Fm-3m NdSb(100) on Fm-3m PaAs(100) / r2SCAN+rVV10 / interface separation energy 1.06 J/m² / shortest interfacial contact distance 3.14 angstrom / work function of NdSb minus that of PaAs 0.662 eV